DFT results

According to HISS, VAu7 (Fm-3m, #225) has a unit cell volume of 562.8 Å³ and a number of atoms in the cell of 32.

According to r2SCAN+D3(BJ), Al3GaGe4Se4 (Pm) has a cell volume V of 289.5 Å³, a number of atoms in the cell of 12 and a volume per atom of 24.13 Å³.

According to LDA, Ti2Cu12AlNi (Fmm2, #42) has a unit-cell volume (Z = 4) of 747.1 Å³ and a volume per atom of 11.67 Å³.

At the PBEsol level, Sr2Y3ScO8 (Pmn21) shows a cell volume V (Z = 2) of 384.2 Å³.

According to rVV10, SiGe3S4 (Cm, #8) has a unit-cell volume of 386.1 Å³ and a number of formula units Z of 2.

According to HSE06, MoPd3Rh5 (Imm2, #44) has a volume of the unit cell of 252.1 Å³, a number of atoms in the cell of 18 and a volume per atom of 14.01 Å³.

According to r2SCAN+rVV10, MgCdZnAsP (P3m1, #156) has a volume of the conventional unit cell of 102.7 Å³ and a number of formula units Z of 1.

According to BEEF-vdW, monoclinic ZnWO4 has a unit cell volume of 138.4 Å³, a number of formula units Z of 2 and a volume per atom of 11.53 Å³.

According to r2SCAN+rVV10, HfSbPS6 (P6322) has a unit cell volume (18 atoms) of 426.1 Å³.

At the revPBE level, tetragonal InTe (I4/mcm) shows a unit cell volume of 574.6 Å³ and a number of atoms in the cell of 16.

According to optB88-vdW, ordered GaTe0.5Se0.5 (R3m, #160) has a unit cell volume (hexagonal axes) of 344.1 Å³ and a number of atoms in the cell of 12.

At the rev-vdW-DF2 level, Hf2Zr3S7Se3 (P3m1, #156) shows a unit cell volume of 345.7 Å³ and a number of formula units Z of 1.

According to r²SCAN, rock-salt CsCl (Fm-3m) has a cell volume of 341.6 Å³ and a number of atoms in the cell of 8.

At the r2SCAN+U level, AgGaV2O7 (P-1) shows a unit cell volume of 277.4 Å³ and a number of atoms in the cell of 22.

At the PBEsol level, rock-salt LaN (Fm-3m) shows a volume of the conventional unit cell (Z = 4) of 144.5 Å³.

According to MACE-MPA-0 (machine-learned potential), Pd7Ge4 (Imm2, #44) has a unit-cell volume (22 atoms) of 349.7 Å³ and a volume per atom of 15.90 Å³.